Simulation summary

crystal, symmetry, method, total magnetization from a noncollinear calculation [μB per formula unit]
hexagonal AlMoO3, P6_3/mmc, "r2SCAN+U, by a search for non-collinear orders", 0.00